Ni3Cu3Sn2 (space group P-6m2) | r²SCAN (remark: without LO-TO splitting) | highest zone-center phonon frequency: 246 cm-1
Cs₂AgAsBr₆ (space group Fm-3m) | r²SCAN | volume: 32.9 Å³/atom
Ba₄CoRe₂O₁₂ (space group R-3m) | r²SCAN | density: 7.46 g/cm³ | energy above competing phases: -55 meV/atom | cohesive energy: 5.74 eV/atom
WMo₃S₈ (space group Pmm2) | HSE06@PBE | calculated band gap: 1.40 eV
Ga₂AlN₃ (space group I-4m2) | optB86b-vdW | volume: 11.2 Å³/atom
melilite-type Ba₂CuGe₂O₇ | r²SCAN | density: 5.03 g/cm³ | energy above competing phases: 29 meV/atom | cohesive energy: 5.15 eV/atom
wurtzstannite copper cadmium germanium sulfide | HSE | calculated least direct gap: 1.67 eV; vs measured: band gap 2.05 eV (orthorhombic)
InGaTe₂, 2D sheet, parallel-stacked bilayer, Te on top of Ga | PBE+D3(BJ) | binding energy of the two layers: 0.304 J/m²
Li₄SiS₄ (lithium orthothiosilicate) (space group P4₂/nmc) | HSE | calculated band gap: 4.89 eV
YScAlN3 (space group P3m1) | PET-MAD-S 1.6 (machine-learned potential) | bulk modulus: 189 GPa
BaZnO2 (space group P3121) | r2SCAN, averaged at 300 K | mean hole mass: 4.03 mₑ
W4Re3B3 (space group P63mc), no spin | r²SCAN | formation energy: -0.24 eV/atom
LiGaSe2 (space group I4/mcm) | HSE06+D3 | net magnetic moment: 0.00 μB/atom
LiRhAl₂ (space group Fm-3m) | GGA-PBE | shear modulus: 59 GPa | Young's modulus: 153 GPa
Li2Fe3VO8 (space group Amm2) | HSE | net magnetic moment: 0.00 μB/atom
LaCu₂Sn₂ (space group P4/nmm) | r²SCAN | net magnetic moment: 0.00 μB/atom
KCaAs (space group F-43m) | HSE | calculated band gap: 1.93 eV
NaCuFe₂O₄ (space group P2₁) | r²SCAN | largest atomic moment: 3.49 μB | magnetisation: 0.00 T | lead of parallel spins over the best other order: -357 meV per magnetic atom
SrSn₂P₂ (space group R-3m) | HSE | calculated least direct gap: 0.24 eV
Li₂PtSb (space group F-43m) | r²SCAN | density of states within about 0.2 eV of the Fermi level: 0.295 states/eV per atom | mean Fermi velocity: 8.561 10⁵ m/s
KLu(CO₃)₂ (space group R-3m) | r²SCAN | net magnetic moment: 0.00 μB/atom
NiVO₃ (space group C2) | r2SCAN+U | density: 5.33 g/cm³ | energy above competing phases: 53 meV/atom
CeOF₂ (space group Pnma) | r²SCAN | shear modulus: 38.4 GPa | Young's modulus: 95.7 GPa
Tl₂Cu₃FeSe₄ (space group Cmme) | r²SCAN | volume: 21.8 Å³/atom